compound  space group  functional  result
(101) intermetallic SrCu6In6 surface  Immm  r²SCAN  surface energy 0.84 J/m²
C6H6N4NiS2  P2_12_12_1  r²SCAN+rVV10  net magnetic moment 0.11 μB per atom